Computed values

Crystal	Symmetry	Case	Method	Remark	Result
tetragonal bismuth titanate	-	under an applied pressure of 2.5 GPa	r2SCAN0	-	extinction coefficient k at 589 nm 0.000
Ir5Au	P2/m, #10	-	DFT-PBEsol	doubtful: two programs disagree under PBEsol	extinction coefficient k at 589 nm 5.644; extinction coefficient k at 193 nm 1.805